rhombohedral tetraaluminium tricarbide by PBEsol, with HSE06's band energies (remark: not converged) → hole mobility parallel to the c axis of a uniaxial crystal 16 cm²/Vs, full-matrix-element hole mobility along the axis where it is largest 23 cm²/Vs, basal-plane hole mobility (tetragonal, trigonal or hexagonal crystal) 23 cm²/Vs